Calculated properties

- ordered Cd₀.₇₅Hg₀.₂₅S in P4̄m2, no. 115: PBEsol wavenumber of the lowest-lying optical phonon at the Brillouin zone centre (negative if imaginary) 30.28 cm^-1, directionally averaged linear coefficient of thermal expansion (CTE) at 300 K 3.436 10⁻⁶/K, thermodynamic Grüneisen parameter γth at 300 K 0.409, molar heat capacity at constant pressure and 300 K 46.50 J/(mol K), standard entropy at 298.15 K 76.14 J/(mol K)
- LaSb₅O₁₂ in R3̄m, no. 166: PET-MAD corrected by r2SCAN, by thermodynamic integration latent heat of melting from a potential corrected by density functional theory 290 kJ/mol, relative volume change upon melting from a DFT-corrected interatomic potential 8.8 %, temperature of fusion (T_fus) 1583 K
- Bi₃CuZr₅ in P6₃/mcm, no. 193: PBEsol, quasi-harmonic to first order, at constant pressure, with the electrons' part, if any PBEsol specific heat at constant pressure at 300 K 223.2 J/(mol K)
- Cu3Au-type Ir₃Zr: PBEsol wavenumber of the lowest-lying optical phonon at the Brillouin zone centre (negative if imaginary) 142.4 cm^-1, directionally averaged linear coefficient of thermal expansion (CTE) at 300 K 6.585 10⁻⁶/K, thermodynamic Grüneisen parameter γth at 300 K 2.242, molar heat capacity at constant pressure and 300 K 98.28 J/(mol K), standard entropy at 298.15 K 137.60 J/(mol K)
- ordered KI₀.₅Br₀.₅ in P4/mmm, no. 123: PET-OMAD-S (machine-learned potential) directionally averaged linear coefficient of thermal expansion (CTE) at 300 K 42.62 10⁻⁶/K, thermodynamic Grüneisen parameter γth at 300 K 1.596, molar heat capacity at constant pressure and 300 K 52.24 J/(mol K), standard entropy at 298.15 K 105.30 J/(mol K)
- Pd₃Lu₄ in I4/mmm, no. 139: a learned potential, harmonic, at constant volume, on a structure that the potential relaxed and DFT didn't harmonic heat capacity at 298 K by a learned potential 171.5 J/(mol K)
- rock-salt BaO, under 6 GPa pressure: PBEsol molar heat capacity at constant pressure and 300 K 46.92 J/(mol K), standard entropy at 298.15 K 69.10 J/(mol K) [expt.: BaO (Fm-3m) at ambient pressure: heat capacity = 11.34 cal/(mol K) (298 K), standard entropy = 70.42 J/(mol K) (298 K)]
- Th3ScPb3Bi in R3m, temperature: 300: PET-OMat, anharmonic (SCPH), at 300 K, on a structure that the potential relaxed and DFT didn't volume at 300 K from SCPH with a machine-learned potential 32.67 Å^3/atom, S_vib (300 K, SCPH, MLIP) 389.6 J/(mol K)